formula & symmetry & functional & Re ε$_r$ at 633 nm wavelength & optical dielectric constant (imaginary part, 633 nm) \\
\hline
Ga$_9$La$_3$Zn$_2$ & Immm & r²SCAN & -3.8 & 28 \\
AlGeSc & Cmcm & r²SCAN & 3.0 & 23 \\
CuMgPdY & F$\bar{4}$3m & r²SCAN & -8.9 & 4.2 \\
AgLa$_2$MnN & P4/mmm & r²SCAN & 0.74 & 14 \\
La3NiAu3 & Imm2 & r²SCAN & -5.2 & 14 \\
Al$_2$BCaFe$_2$ & P4/mmm & r²SCAN & 2.6 & 13 \\
Ba2Au15In2 & R-3m & r²SCAN & -9.9 & 12 \\
La$_3$Rh$_4$Si$_4$ & Immm & r²SCAN & -0.63 & 12 \\
Y2NiZnC & P4/mmm & r²SCAN & 0.13 & 15 \\
Au$_3$Si$_2$Y$_2$ & C2/m & r²SCAN & 6.2 & 23 \\
HfCo4Zn & F-43m & r²SCAN & -4.8 & 23 \\
Rh5Ir2Pt5 & C2/m & r²SCAN & -31 & 29 \\
MoTaW$_2$ & Immm & r²SCAN & -1.2 & 24 \\
Hf$_3$NTa$_3$ & Fd$\bar{3}$m & r²SCAN & 2.0 & 20 \\
Y2AuSi3 & Fmmm & r²SCAN & 7.0 & 23 \\
Mg$_6$PdZn & I4/mmm & r²SCAN & -26 & 20 \\
Sc2RuC2 & P4/mbm & r²SCAN & 11 & 13 \\
Ta8Au & I4/mmm & r²SCAN & -6.2 & 22 \\
In$_3$Rh & Cmcm & r²SCAN & 2.4 & 21 \\
Sc6IrAs2 & P-62m & r²SCAN & -1.3 & 13 \\
Ga$_3$PdRu$_2$Sc$_3$ & P$\bar{6}$2m & r²SCAN & 2.1 & 15 \\
AgScSn$_2$ & P4/mmm & r²SCAN & -8.5 & 25 \\
Cu$_3$Ge$_4$InLa$_2$ & P$\bar{4}$m2 & r²SCAN & 2.8 & 23 \\
V3WCr & C2/m & r²SCAN & 1.1 & 27 \\